DFT results

| compound | symmetry | case | measured | functional | remark | result |
|---|---|---|---|---|---|---|
| Mg2 N2 Zn1 | I4/mmm | O$_{N}$ | - | r²SCAN with HSE06 band edges | further charges may be stable | transition level below conduction band (+1/0) 0.04 eV |
| Co13 La6 Sb1 | I4/mcm | - | - | r2SCAN | - | magnetisation 0.63 T; spin polarisation at Fermi level -40 % |
| NaLaCo4P4 | P4/mmm | (001) surface | - | r2SCAN | - | surface energy 0.6 J/m² |
| O6 Ru1 Sr1 Ti1 | P2 | 99Ru Mössbauer spectrum | - | r2SCAN | - | mean isomer shift against Ru metal 0.29 mm/s |
| K2 Pd1 Se10 | Pbam | lattice parameters and atomic positions from r2SCAN+rVV10 | - | r²SCAN+rVV10 with independent particles and HSE06's gap, where absorption reaches 1 per μm | - | calculated optical gap 1.89 eV |
| TaRh$_3$ contact to AlGaN$_2$ (000$\bar{1}$) | - | - | - | r²SCAN with HSE06 band edges | this method failed its lab check | electron barrier 1.44 eV; hole barrier 2.75 eV |
| Hf1 Ir1 Y1 | Pnma | - | - | r2SCAN | - | unscreened plasma energy of free electrons 2.54 eV; least unscreened plasma energy over polarisations 2.11 eV; lowest plasmon 14.34 eV; sunlight absorbed by an opaque piece 50 %; daylight through a 10 nm film 31 %; width of hyperbolic range 0.00 eV |
| Ag8 Sc1 Zn4 | I4/mmm | - | - | r2SCAN | - | mean Bader basin volume (Sc) 13.4 Å³; mean Bader basin volume (Ag) 18.9 Å³; mean Bader basin volume (Zn) 13.5 Å³ |
| ordered IrSn$_{0.5}$Si$_{0.5}$ | Pmmn | - | - | r2SCAN | - | resistivity times mean free path along worst axis 24.8 ×10⁻¹⁶ Ω m² |
| α-Al (111) on a rhombohedral Bi$_3$Se$_4$ (0001) substrate | - | - | - | r²SCAN+rVV10 | - | work of separation 0.890 J/m²; shortest distance across 2.48 Å; contact potential -0.552 eV |
| Al1 Gd3 O6 | Cmc2$_1$ | temperature: 600 K | - | r2SCAN | - | lattice thermal conductivity (a) 2.5 W/(m K); lattice thermal conductivity (b) 2.0 W/(m K); lattice thermal conductivity (c) 3.2 W/(m K) |
| Ir1 O9 V3 | C2/c | 193Ir Mössbauer spectrum | - | r2SCAN | - | isomer shift against Ir metal (Ir) -1.60 mm/s |
| orthorhombic LaYO$_3$ | - | - | - | r2SCAN | - | highest polar longitudinal frequency 612 cm-1 |
| In2Te5 | I4/m | electrons | - | HSE06+SOC | - | highest power factor over relaxation time (300 K) 22 ×10¹⁰ W/(m K² s); highest power factor over relaxation time (600 K) 61 ×10¹⁰ W/(m K² s); highest power factor over relaxation time (900 K) 89 ×10¹⁰ W/(m K² s) |
| YAs contact to Ge (111) | - | - | - | r²SCAN with HSE06 band edges | this method failed a lab check: a barrier's change between two nitrides or other such compounds on Si or Ge | electron barrier 0.0257 eV; hole barrier 0.627 eV |
| Al2 Ba1 Te4 | Cccm | - | - | r²SCAN+rVV10 | - | elastic constant (C11) 63.9 GPa; elastic constant (C12) 16.2 GPa; elastic constant (C13) 15.1 GPa; elastic constant (C22) 43.5 GPa; elastic constant (C23) 13.2 GPa; elastic constant (C33) 42.7 GPa |
| Ba1 Co3 O14 P4 | P2$_1$/c | - | - | r²SCAN+U | - | energy above hull 0.0 meV/atom; density 4.13 g/cm³ |
| Sr2GdRuO6 | C2/m | - | - | r2SCAN | - | bulk over shear modulus 2.69; longitudinal sound speed 5.90 km/s; transverse sound speed 2.94 km/s; mean sound speed 3.30 km/s; Debye temperature 408 K; minimum lattice thermal conductivity 1.1 W/(m K) |
| amorphous Zr$_{33.33}$O$_{66.67}$ | - | Be$_{Zr}$ | - | HSE06 | this method failed its lab check; a learned potential made the glass; the carrier often lies away from the defect | standard deviation over sites of the transition level above valence band (0/-1) 0.19 eV; standard deviation over sites of the transition level above valence band (-1/-2) 0.17 eV; standard deviation over sites of the transition level above valence band (0/-2) 0.17 eV |
| Ag5 Mg2 Zn2 | P$\bar{6}$m2 | - | - | r2SCAN | - | interband ε2 (3 eV) 7.4; interband ε2 (5 eV) 2.8 |
| Ag1 Al3 Sc2 | Fmmm | - | - | r2SCAN | metallic, and in good metals electrons carry most of the heat | bulk over shear modulus 1.45; longitudinal sound speed 6.45 km/s; transverse sound speed 3.87 km/s; mean sound speed 4.28 km/s; Debye temperature 481 K; minimum lattice thermal conductivity 1.1 W/(m K) |
| Co2Sn3 | R-3c | - | - | r2SCAN | - | site moments (Co) 0.93 μB |
| In7 Sn1 | Fm$\bar{3}$m | - | - | r2SCAN | - | unscreened plasma energy of free electrons 8.98 eV; plasmonic quality −ε1/ε2 at 633 nm 2.4; sunlight absorbed by an opaque piece 10 %; daylight through a 10 nm film 13 %; mean interband ε2 from 800 to 2500 nm 47 |
| Ba2 Ge2 Mg1 O7 | P$\bar{4}$2$_1$m | - | - | r2SCAN | - | thermal expansion at 300 K (a) 7.0 ppm/K; thermal expansion at 300 K (b) 7.0 ppm/K; thermal expansion at 300 K (c) 11.4 ppm/K |
| Ag11 Ca3 | Immm | - | - | r2SCAN | - | volume 21 Å³ per atom |
| As4 Mg1 | P4$_1$2$_1$2 | V$_{As}$, on the 8b lattice site at 0.02, 0.9, 0.13 | - | r²SCAN with HSE06 band edges | further charges may be stable | zero phonon line (hole capture at charge -1) 0.85 eV; relaxation energy (hole capture at charge -1) 0.16 eV; mean phonon energy (hole capture at charge -1) 18 meV; lower bound on the Huang Rhys factor (hole capture at charge -1) 8.9; classical barrier to nonradiative capture (hole capture at charge -1) 0.72 eV; emission peak if radiative (hole capture at charge -1) 0.69 eV |
| MgSO4·H2O | C2/c | N on O's site, site 8f at 0.2 0.48 0.85 | - | r²SCAN with HSE06 band edges | further charges may be stable | unpaired electrons (charge 0) 1; unpaired electrons (charge -1) 0.00 |
| K2CuCl4·2H2O | P42/mnm | - | Curie temperature = 0.88 K (ac bridge), Curie-Weiss temperature = 1.2 K | r²SCAN+U | - | Curie temperature 2.4 K; mean field temperature 3.1 K; Curie Weiss temperature 3.1 K; magnon bandwidth 2.8 meV; spin wave stiffness 12 meV Å²; exchange stiffness 0.02 pJ/m |
| La1 Mn1 Si2 | Cmcm | - | - | PBEsol+DMFT | - | largest lasting moment of a d shell in the paramagnet 3.027 μB; largest instantaneous moment of a d shell 3.308 μB |
| CdIn4P4Se | R3m | holes | - | HSE06+SOC | - | Seebeck coefficient at 900 K (doping 1e+18 per cm³) 644 μV/K; Seebeck coefficient at 900 K (doping 1e+19 per cm³) 448 μV/K; Seebeck coefficient at 900 K (doping 1e+20 per cm³) 259 μV/K; Seebeck coefficient at 900 K (doping 1e+21 per cm³) 106 μV/K |
| AgNb2PS10 | C2/c | - | - | r²SCAN+rVV10 | - | electrons per atom (filled shells, Ag 4d) 9.9; band centre from the valence band top (filled shells, Ag 4d) -3.39 eV; electrons per atom (filled shells, Nb 4d) 4.0; band centre from the valence band top (filled shells, Nb 4d) -3.16 eV; electrons per atom (filled shells, P 3p) 2.8; electrons per atom (filled shells, S 3p) 4.3 |
| barite-type BaSeO$_4$ | - | - | - | HSE06 | - | electronic permittivity 2.83; refractive index 1.68; birefringence 0.021; reflectance below the gap 0.065; electronic polarisability 8.61 Å³ per formula unit |